DFT results

According to DFT (r2SCAN), triclinic Ag24CrSb7O32 (P1) has a unit cell volume of 881.9 Å³ and a number of formula units Z of 1. According to MACE-MPA-0 (machine-learned potential), triclinic Cd2SnPbGe2P2As2 (P1) has a unit cell volume of 249.3 Å³ and a number of atoms in the cell of 10. According to DFT (r2SCAN), tetragonal Sc3Rh5B2 (P4/mbm) has a unit cell volume of 276.0 Å³ and a number of formula units Z of 2. According to MACE-MPA-0 (machine-learned potential), alpha-ThSi2-type LaSi2 has a unit cell volume (12 atoms) of 256.9 Å³ and a volume per atom of 21.41 Å³. At the DFT (r2SCAN) level, hexagonal RhCu3Ga3 (P63/m) shows a unit cell volume of 183.5 Å³, a number of atoms in the cell of 14 and a volume per atom of 13.11 Å³. According to PET-OMat-S+D3(BJ) (machine-learned potential), InAlGa2As2Bi2 (Pm) has a unit cell volume (8 atoms) of 229.8 Å³. At the r2SCANh level, orthorhombic PbHg3S2Te2 (Amm2) shows a unit cell volume (16 atoms) of 494.0 Å³ and a volume per atom of 30.88 Å³. At the revPBE+D3(BJ) level, In8Te2Se3S3 (P3m1) shows a unit cell volume of 464.2 Å³ and a number of atoms in the cell of 16. According to PBEsol+D3(BJ), orthorhombic Cd3F2Br3Cl (Fmm2) (remark: doubtful: it relaxed to a cell whose proportions differ from the given one's by over 8%) has a unit cell volume (36 atoms) of 985.3 Å³ and a volume per atom of 27.37 Å³. At the DFT (r2SCAN) level, tetragonal BeTe (P42/mnm) shows a unit cell volume of 190.1 Å³ and a number of formula units Z of 4. According to MS2, cubic BaZn (Pm-3m) has a unit cell volume (2 atoms) of 66.41 Å³ and a volume per atom of 33.21 Å³. At the hybrid DFT (HSE06) level, ZrTiV2O8 (P1) shows a unit cell volume of 125.8 Å³ and a number of atoms in the cell of 12. At the DFT (r2SCAN) level, tetragonal ZrAl3 shows a unit cell volume (16 atoms) of 275.2 Å³. According to DFT (LDA), tetragonal GaAl2N2As (I-4m2) has a unit cell volume (12 atoms) of 165.9 Å³. At the DFT (LDA) level, trigonal V2SSeTe2 (P3m1) (remark: doubtful) shows a unit cell volume of 119.4 Å³ and a number of formula units Z of 1. According to rev-vdW-DF2, hexagonal AlS (P-62c) has a unit cell volume (56 atoms) of 1257 Å³.